Computed values

When AgTi4(PO4)6 (P-1) is calculated with DFT-r2SCAN, the field gradient Vzz (Ag) is -15.0 ×10²¹ V/m² and the field gradient's asymmetry (Ag) is 0.68. We ran r2SCAN with HSE06 band edges on a Pm substitutional on Ti in TiGeO<sub>4</sub> (P2<sub>1</sub>/c, No. 14) (optimal growth conditions for forming the defect) (remark: further charges may be stable) and found that its formation energy with Fermi level at valence band top (charge +1) is 5.25 eV, its formation energy with Fermi level at valence band top (charge 0) is 4.31 eV and its formation energy with Fermi level at valence band top (charge -1) is 4.84 eV. When Ni<sub>8</sub>V (I4/mmm, No. 139) is calculated with MACE-MPA-0 (machine-learned potential), the volume is 11.1 Å³ per atom. We ran DFT-HSE06 on GeSi<sub>6</sub>C (R3m, No. 160) and found that its volume is 18.0 Å³ per atom. We ran DFT-r2SCAN on LiEu2IrO6 (P21/c) and found that its shear modulus is 55.9 GPa, its Young's modulus is 144 GPa, its Poisson ratio is 0.29, its density is 8.45 g/cm³, its hydrostatic bulk modulus is 112 GPa and its universal anisotropy index is 0.41. When W<sub>2</sub>Y<sub>5</sub>C<sub>7</sub> (Cmmm, No. 65) is calculated with DFT-r2SCAN, the nearest neighbours (C–C) is 1.35 Å, the nearest neighbours (W–C) is 2.09 Å and the nearest neighbours (Y–C) is 2.40 Å. We ran DFT-r2SCAN on MnW<sub>2</sub>TaB<sub>4</sub> (Pmm2, No. 25) and found that its interband ε2 (3 eV) is 15 and its interband ε2 (5 eV) is 13. When ordered Cs<sub>0.5</sub>K<sub>0.5</sub>HO (P1, No. 1) is calculated with DFT-r2SCAN, the static dielectric constant is 8.4. We ran DFT-r2SCAN on alpha-osmium tetraphosphide and found that its mean Bader basin volume (Os) is 16.9 Å³ and its mean Bader basin volume (P) is 15.2 Å³. We ran DFT-r2SCAN on BaTiN2 (P4/nmm) and found that its shear modulus is 49.3 GPa, its Young's modulus is 129 GPa, its Poisson ratio is 0.31, its density is 5.55 g/cm³, its hydrostatic bulk modulus is 105 GPa and its universal anisotropy index is 2.0. We ran DFT-r2SCAN on Ga<sub>2</sub>Fe<sub>4</sub>Mn<sub>2</sub>C (P4/mmm, No. 123) and found that its mean Bader charge (Mn) is 0.75 e, its mean Bader charge (Fe) is 0.13 e, its mean Bader charge (Ga) is -0.23 e and its mean Bader charge (C) is -1.55 e. We ran a learned potential on amorphous Si71Al21Mg8 oxide and found that its density is 2.322 g/cm³, its number density is 69.574 atoms/nm³ and its mean coordination of the cations is 4.079. When Al<sub>15</sub>PdCu<sub>8</sub>O<sub>32</sub> (C2/m, No. 12) is calculated with r2SCAN+U, the bulk modulus is 201 GPa. We ran DFT-r2SCAN on Zn<sub>3</sub>TaZr<sub>4</sub> (P4/mmm, No. 123) and found that its resistivity times mean free path along worst axis is 50.2 ×10⁻¹⁶ Ω m². When LuSi on a Si(001) substrate, with segregated Ir is calculated with DFT-r2SCAN, the interface energy is 0.69 J/m². We ran DD-RSH-CAM on a N interstitial in yttrium cyanamide (C2/m, No. 12) (remark: further charges may be stable) and found that its transition level above valence band (-1/-3) is 3.56 eV and its transition level below conduction band (-1/-3) is 0.98 eV. When C8H13NO7 (P-1) is calculated with r2SCAN+rVV10, the hole mass (along a) is 2.9 m_e. When the D019 Ti<sub>3</sub>Al(10-10)/tetragonal FeF<sub>2</sub>(101) interface is calculated with r2SCAN+rVV10, the shortest distance across is 1.91 Å. When a (100) slab of Sc<sub>5</sub>GeS<sub>5</sub> (thickness t ≈ 11 Å (ordered-cell indices), Y substitution at the outermost Sc sites) is calculated with DFT-r2SCAN, the work function is 3.19 eV. When AgNiSr<sub>2</sub>As<sub>4</sub> (Amm2, No. 38) is calculated with DFT-r2SCAN, the states at the Fermi level per eV per atom of its element (Sr 4d) is 0.20, the states at the Fermi level per eV per atom of its element (Ni 3d) is 0.84, the states at the Fermi level per eV per atom of its element (Ag 4d) is 0.12, the states at the Fermi level per eV per atom of its element (As 4s) is 0.040 and the states at the Fermi level per eV per atom of its element (As 4p) is 0.51. We ran r2SCAN+U on Cs2KMn3F12 (C2/c) and found that its bulk over shear modulus is 1.74, its longitudinal sound speed is 3.80 km/s, its transverse sound speed is 2.17 km/s, its mean sound speed is 2.41 km/s, its Debye temperature is 281 K and its minimum lattice thermal conductivity is 0.69 W/(m K). We ran DFT-r2SCAN on AuNiSrP (P4/nmm, No. 129) and found that its field gradient Vzz (Sr) is -5.06 ×10²¹ V/m², its field gradient's asymmetry (Sr) is 0.00, its quadrupole coupling size (Sr) is 37.3 MHz, its highest NQR line (Sr) is 6.22 MHz, its field gradient Vzz (Ni) is 0.89 ×10²¹ V/m² and its field gradient's asymmetry (Ni) is 0.00. When TiH2 on β-Ga2O3(001) is calculated with r2SCAN with HSE06 band edges (remark: this method failed its lab check), the electron barrier is 0.04 eV and the hole barrier is 4.14 eV. We ran DFT-r2SCAN on CuMnLa<sub>2</sub>As<sub>2</sub>O<sub>2</sub> (P-4m2, No. 115) (calculated at 600 K) (remark: metallic, and in good metals electrons carry most of the heat; the lattice part leaves out scattering by electrons, so may be too high) and found that its lattice thermal conductivity (a) is 3.7 W/(m K), its lattice thermal conductivity (b) is 3.7 W/(m K) and its lattice thermal conductivity (c) is 1.3 W/(m K).